DFT results

| Compound | Space group | System | Theory | Remark | Surface formation energy [J/m²] |
|---|---|---|---|---|---|
| Mg2Si2Sb3P | C2 | (30-1) surface | r2SCAN meta-GGA | - | 0.60 |
| Hf<sub>3</sub>Ni<sub>3</sub>Sb<sub>4</sub> | No. 220 | (110) slab, nonmagnetic calculation | r2SCAN meta-GGA | - | 1.33 |
| Cu<sub>3</sub>V<sub>2</sub>O<sub>8</sub> | No. 2 | (012) slab | r2SCAN meta-GGA | - | 0.77 |
| Zr4V3CrAs4 | P21/m | (201) surface | r2SCAN meta-GGA | - | 1.83 |
| BaCoZnAs<sub>2</sub> | No. 119 | (103) slab | DFT (PBEsol) | - | 0.61 |
| Zn<sub>2</sub>SiO<sub>4</sub> | No. 121 | (100) slab, film thickness 7.1 Å | DFT (PBEsol) | - | 0.90 |
| Ca<sub>3</sub>Sn<sub>5</sub> | No. 63 | (111) slab | r2SCAN meta-GGA | - | 0.50 |
| Sr<sub>3</sub>Si<sub>4</sub> | No. 71 | (001) slab | r2SCAN meta-GGA | - | 0.47 |
| CaMgSnTe3 | P3m1 | (01-12) surface | r2SCAN+rVV10 | - | 0.38 |
| CsBr<sub>3</sub> | No. 166 | (11-20) slab, film thickness 6.4 Å | DFT (PBEsol) | - | 0.06 |
| HoFeO3 | Pnma | (121) surface, ending in O over 2 O, O and O | r2SCAN+U | - | 1.39 |
| TiTaVIr<sub>3</sub>Ge<sub>2</sub>Bi | No. 8 | (10-1) slab | r2SCAN meta-GGA | may be polar | 1.90 |
| La<sub>3</sub>Se<sub>4</sub> | No. 220 | (211) slab | r2SCAN meta-GGA | - | 0.62 |
| BaS | No. 221 | (221) slab | r2SCAN+rVV10 | perhaps lowered by a distortion | 0.68 |
| GaPO4 | I-4 | (213) surface | r2SCAN meta-GGA | may be polar | 1.25 |
| Sr<sub>4</sub>SnSe<sub>2</sub>S<sub>3</sub> | No. 166 | (0001) slab | r2SCAN meta-GGA | may be polar | 1.62 |